monoclinic HfCu₂O₅ (space group P2₁) by r2SCAN meta-GGA => volume per atom 11.6 Å³ per atom